Computed values

## rhombohedral Mg₃CoCl₈ (space group R3̄m)
r2SCAN+U+rVV10 results
Cv(50 K): 61 J/(mol K)
Cv(100 K): 162 J/(mol K)
Cv(200 K): 248 J/(mol K)
Cv(298 K): 275 J/(mol K)
Cv(600 K): 293 J/(mol K)
Cv(1000 K): 296 J/(mol K)

## rhombohedral Ta₆Mn₇ (space group R3̄m)
DFT (r2SCAN) results
distance to the convex hull: 36 meV per atom
E_coh: 5.50 eV/atom
DOS at EF: 0.83 per eV per atom
γ_band: 25.3 mJ/(mol K²)
D_calc: 12.6 g/cm^3
DFT+SOC formation energy: -0.091 eV/atom

## tetragonal Ti₂Co₃CuGa₂ (space group P4₂/mcm), double counting: fixed, bands: pbesol, kelvin: 600
PBEsol+DMFT at 600 K with a fixed double counting results
magnetic-ion character at the poorer band edge in DMFT, set to 0 if gapless or if a wide band determines the gap: 0.00 %
electronic heat capacity coefficient by DMFT: 36.8 mJ/(mol K²)

## rhombohedral Mo₆Co₇ (space group R3̄m), +1.6% strain applied along the [0001] axis
PBEsol+DMFT results
electronic specific heat coefficient: 66.57 mJ/(mol K²)